Simulation summary

Task: estimate the r2SCAN+U result for the Te–V exchange defect in α-VO(TeO$_{3}$) (charge: 0).
Answer: formation energy of a close antisite pair 2.94 eV